First-principles data

Within PET-OMat-S+D3(BJ) (machine-learned potential), tetradymite-type Sb2SeTe2 is found to have a unit-cell volume (hexagonal axes, 15 atoms) of 450.6 Å³. cubic UAu4Al (F-43m) was studied in MACE-MPA-0 (machine-learned potential), where its unit-cell volume (24 atoms) equals 487.9 Å³.